First-principles data

crystal; symmetry; theory; remark; result
AgGa₅S₈; P-42m, #111; r2SCAN; signs depend on the cell's orientation; "electrons' part of the Pockels coefficient (r41) 1.65 pm/V; electrons' part of the Pockels coefficient (r63) 1.65 pm/V"
AgAlGeTe₄; I-4, #82; r²SCAN and r²SCAN+rVV10; signs depend on the cell's orientation; "electrons' part of the Pockels coefficient (r41) -6.94 pm/V; electrons' part of the Pockels coefficient (r63) -7.13 pm/V; electrons' part of the Pockels coefficient (r51) 2.75 pm/V; electrons' part of the Pockels coefficient (r13) 2.82 pm/V"
ordered Mg₀.₅Zn₀.₅Te; Pmn2₁, #31; r²SCAN and r²SCAN+rVV10; signs depend on the cell's orientation; "electrons' part of the Pockels coefficient (r13) 2.76 pm/V; electrons' part of the Pockels coefficient (r51) 2.81 pm/V; electrons' part of the Pockels coefficient (r23) -2.57 pm/V; electrons' part of the Pockels coefficient (r42) -2.55 pm/V; electrons' part of the Pockels coefficient (r33) 0.13 pm/V"
KLiSi₂O₅; P2₁, #4; r2SCAN; signs depend on the cell's orientation; "electrons' part of the Pockels coefficient (r61) -0.12 pm/V; electrons' part of the Pockels coefficient (r52) 0.06 pm/V; electrons' part of the Pockels coefficient (r12) -0.12 pm/V; electrons' part of the Pockels coefficient (r22) 0.15 pm/V; electrons' part of the Pockels coefficient (r32) -0.07 pm/V; electrons' part of the Pockels coefficient (r63) 0.06 pm/V"
Zn₃Al₂Te₆; R3, #146; r²SCAN and r²SCAN+rVV10; signs depend on the cell's orientation; "electrons' part of the Pockels coefficient (r33) -3.49 pm/V; electrons' part of the Pockels coefficient (r51) 1.22 pm/V; electrons' part of the Pockels coefficient (r13) 1.26 pm/V; electrons' part of the Pockels coefficient (r11) 0.30 pm/V; electrons' part of the Pockels coefficient (r41) 0.00 pm/V; electrons' part of the Pockels coefficient (r22) 0.01 pm/V"
SrS3; P-421m; r2SCAN; signs depend on the cell's orientation; "electrons' part of the Pockels coefficient (r41) 0.32 pm/V; electrons' part of the Pockels coefficient (r63) 0.28 pm/V"
Nd(HCO₂)₃; R3m, #160; r2SCAN; signs depend on the cell's orientation; "electrons' part of the Pockels coefficient (r22) -1.11 pm/V; electrons' part of the Pockels coefficient (r51) 0.01 pm/V; electrons' part of the Pockels coefficient (r33) 0.31 pm/V; electrons' part of the Pockels coefficient (r13) 0.01 pm/V"
Zn₃BeO₄; Pmn2₁, #31; r2SCAN; signs depend on the cell's orientation; "electrons' part of the Pockels coefficient (r33) -1.48 pm/V; electrons' part of the Pockels coefficient (r13) 0.71 pm/V; electrons' part of the Pockels coefficient (r23) 0.71 pm/V; electrons' part of the Pockels coefficient (r42) 0.69 pm/V; electrons' part of the Pockels coefficient (r51) 0.70 pm/V"
half-Heusler ScNiSb; -; r2SCAN; signs depend on the cell's orientation; electrons' part of the Pockels coefficient (r41) 2.08 pm/V
C₄H₁₄Cl₂NO₈Sm; P2₁, #4; r²SCAN and r²SCAN+rVV10; signs depend on the cell's orientation; "electrons' part of the Pockels coefficient (r22) -0.21 pm/V; electrons' part of the Pockels coefficient (r61) 0.22 pm/V; electrons' part of the Pockels coefficient (r63) 0.12 pm/V; electrons' part of the Pockels coefficient (r43) -0.18 pm/V; electrons' part of the Pockels coefficient (r32) -0.16 pm/V; electrons' part of the Pockels coefficient (r52) 0.12 pm/V"
BiCuMo₂O₈; P1, #1; r2SCAN; signs depend on the cell's orientation; "electrons' part of the Pockels coefficient (r11) 2.66 pm/V; electrons' part of the Pockels coefficient (r23) 0.46 pm/V; electrons' part of the Pockels coefficient (r21) -1.08 pm/V; electrons' part of the Pockels coefficient (r13) -1.01 pm/V; electrons' part of the Pockels coefficient (r61) -2.32 pm/V; electrons' part of the Pockels coefficient (r22) 0.48 pm/V"
Cu2ZnSiSe2S2; Fmm2; r2SCAN; signs depend on the cell's orientation; "electrons' part of the Pockels coefficient (r42) -1.08 pm/V; electrons' part of the Pockels coefficient (r23) -1.12 pm/V; electrons' part of the Pockels coefficient (r51) 0.35 pm/V; electrons' part of the Pockels coefficient (r33) -0.83 pm/V; electrons' part of the Pockels coefficient (r13) 0.38 pm/V"
w-BN; -; r2SCAN; signs depend on the cell's orientation; "electrons' part of the Pockels coefficient (r33) -0.50 pm/V; electrons' part of the Pockels coefficient (r13) 0.26 pm/V; electrons' part of the Pockels coefficient (r51) 0.25 pm/V"
Sr2Al2GeO7; P21; r2SCAN; signs depend on the cell's orientation; "electrons' part of the Pockels coefficient (r43) 0.11 pm/V; electrons' part of the Pockels coefficient (r12) -0.06 pm/V; electrons' part of the Pockels coefficient (r41) -0.11 pm/V; electrons' part of the Pockels coefficient (r22) -0.17 pm/V; electrons' part of the Pockels coefficient (r52) -0.11 pm/V; electrons' part of the Pockels coefficient (r63) -0.11 pm/V"
Ba₂YScO₅; Cmc2₁, #36; r2SCAN; signs depend on the cell's orientation; "electrons' part of the Pockels coefficient (r13) 0.71 pm/V; electrons' part of the Pockels coefficient (r42) 0.15 pm/V; electrons' part of the Pockels coefficient (r23) 0.14 pm/V; electrons' part of the Pockels coefficient (r51) 0.75 pm/V; electrons' part of the Pockels coefficient (r33) -0.33 pm/V"
Ag₃PSe₄; Pmn2₁, #31; r2SCAN; signs depend on the cell's orientation; "electrons' part of the Pockels coefficient (r33) 0.61 pm/V; electrons' part of the Pockels coefficient (r23) -1.25 pm/V; electrons' part of the Pockels coefficient (r13) -0.50 pm/V; electrons' part of the Pockels coefficient (r51) -0.50 pm/V; electrons' part of the Pockels coefficient (r42) -1.22 pm/V"